First-principles data

Calculations on C2H6Zn (P21/c, monoclinic) (at 0.5 gigapascals) with HSE06+D3 yield a lowest ω_opt(Γ) (< 0 if imaginary) of 47.51 1/cm.
Calculations on YCuGe (P63mc) with MACE-MPA-0 (machine-learned potential) yield a lowest ω_opt(Γ) (< 0 if imaginary) of 63.24 1/cm.
Calculations on Ti6PdSb (Pm-3, cubic) with MACE-MPA-0 (machine-learned potential) yield a lowest ω_opt(Γ) (< 0 if imaginary) of 105.0 1/cm.
With DFT (PBEsol), we obtain for FeNiP (P-62m, hexagonal) (applied [11-20]–[0001] shear of +3.6%) a lowest ω_opt(Γ) (< 0 if imaginary) of 116.8 1/cm.
Calculations on HgSbS3 (Cmc21, orthorhombic) with r2SCAN+D3(BJ) yield a lowest ω_opt(Γ) (< 0 if imaginary) of -87.60 1/cm.
With HSE06 hybrid DFT, we obtain for CoPd3Si8 (Pm-3m, cubic) a lowest ω_opt(Γ) (< 0 if imaginary) of 105.2 1/cm.
With DFT-LDA, we obtain for CdScS2 (R-3m) a lowest ω_opt(Γ) (< 0 if imaginary) of 68.48 1/cm.
Calculations on CdAl2SeTe3 (P1) (+1.5% uniaxial strain along [010]) with DFT (PBEsol) yield a lowest ω_opt(Γ) (< 0 if imaginary) of 51.39 1/cm, a ⟨ε∞⟩ of 7.959 and a long-wavelength index of refraction (isotropic average) of 2.821.
With HSE06 hybrid DFT, we obtain for Ta2W3Nb2 (R-3m, rhombohedral) a lowest ω_opt(Γ) (< 0 if imaginary) of 126.5 1/cm.
Calculations on NaAlAsH (P63mc, hexagonal) (ε_[11-20] = +2%, uniaxial) with r2SCAN meta-GGA yield a lowest ω_opt(Γ) (< 0 if imaginary) of 58.51 1/cm, a ⟨ε∞⟩ of 5.781 and a long-wavelength index of refraction (isotropic average) of 2.404.
Calculations on FeRuPd2 (P3m1, trigonal) with SevenNet-l3i5 (machine-learned potential) yield a lowest ω_opt(Γ) (< 0 if imaginary) of 47.36 1/cm.
Calculations on Cu2CdSiSSe3 (Cm, monoclinic) (ε_[100] = -0.8%, uniaxial) with r2SCAN meta-GGA yield a lowest ω_opt(Γ) (< 0 if imaginary) of 49.48 1/cm.